Computed values

Calculations on Al<sub>2</sub>GaInS<sub>6</sub> in C2/c, #15 with r2SCAN meta-GGA yield an energy spacing of the two uppermost valence bands of 0.04 eV.